Formula	Symmetry	Method	Volume of the conventional unit cell (32 atoms) [Å³]	Volume per atom [Å³]
Sr2PtAuAl12	I4/mmm	AM05	636.7	19.90